1. Mo4Se5Te3 (space group Cm): PBE+D3(BJ) cell volume V 514.8 Å³, number of formula units Z 2
2. NiZrTe2 (space group P3m1): r²SCAN unit cell volume (4 atoms) 107.6 Å³
3. NiCu (space group P-6m2): PBEsol (remark: doubtful) unit-cell volume 107.8 Å³, number of atoms in the cell 10, volume per atom 10.78 Å³
4. NaAgCu2Cl4 (space group I-42m): r²SCAN unit cell volume (Z = 2) 369.1 Å³, volume per atom 23.07 Å³